DFT results

inverse perovskite Sc3InC | GGA-PBE | volume: 18.8 Å^3/atom